DFT-r2SCAN predicts that the (21-31) surface of Zn3Ti4N7 (R3) has a surface energy σ of 1.59 J/m2.

DFT-r2SCAN predicts that Rh7La3Ge2 (R-3m, rhombohedral) has a ρλ product along the least favorable axis of 21.9 ×10⁻¹⁶ Ω m².